Calculated properties

| Formula | Space group | Theory | Remark | Result |
|---|---|---|---|---|
| MgZnO2 | P-6m2 | MACE-MPA-0+D3(BJ) (machine-learned potential) | - | cell volume V 45.10 Å³; number of formula units Z 1 |
| Hf2Sn | I4/mmm, tetragonal | optB88-vdW | - | unit cell volume 130.6 Å³; number of formula units Z 2 |
| Ni2Pd3 | I4/mmm, tetragonal | r2SCAN | - | unit cell volume 132.7 Å³; number of atoms in the cell 10 |
| ordered Zr0.25Ti0.75N | I4/mmm, tetragonal | PET-OMAD-S (machine-learned potential) | - | cell volume 320.1 Å³; number of atoms in the cell 32 |
| PbYBiSe4 | P2/m, monoclinic | r²SCAN+rVV10 | - | cell volume V 209.7 Å³; number of atoms in the cell 7 |
| Nb2Co2In | P4/mbm, tetragonal | MACE-MPA-0 (machine-learned potential) | - | cell volume 154.1 Å³; number of atoms in the cell 10 |
| Ca2Si3B | R32, rhombohedral | PBE | - | unit cell volume (hexagonal axes) 675.1 Å³; number of formula units Z 6 |
| Ba9Ga8C48 | P-6m2, hexagonal | r²SCAN+rVV10 | - | conventional cell volume 982.8 Å³; number of atoms in the cell 65; volume per atom 15.12 Å³ |
| CuV2O6 | I4122, tetragonal | r2SCAN | - | cell volume V (36 atoms) 1199 Å³; volume per atom 33.30 Å³ |
| Ag2CdTiS4 | Pmn21, orthorhombic | r²SCAN+rVV10 | - | volume of the conventional unit cell 366.9 Å³; number of atoms in the cell 16 |
| Sr2LiAg3Al2Se8 | P2, monoclinic | SevenNet-0 (machine-learned potential) | doubtful: it relaxed to a cell whose proportions differ from the given one's by over 8% | cell volume V 415.6 Å³; number of atoms in the cell 16 |
| rhombohedral LaNiO3 | - | r2SCAN | - | unit-cell volume (hexagonal axes) 333.8 Å³; number of atoms in the cell 30 |
| WCo2 | I4/mmm | PET-OMat-S (machine-learned potential) | - | volume of the conventional unit cell 74.82 Å³; number of formula units Z 2 |
| CaBaZr2O6 | P4/mmm, tetragonal | SevenNet-l3i5 (machine-learned potential) | - | cell volume 149.1 Å³; number of formula units Z 1 |
| Y2TeS2 | Immm, orthorhombic | r2SCAN | - | volume of the unit cell (Z = 2) 303.1 Å³ |
| ordered HfSn0.5Si0.25Ge0.25O4 | P-4m2, tetragonal | PBEsol | - | volume of the unit cell (24 atoms) 291.4 Å³ |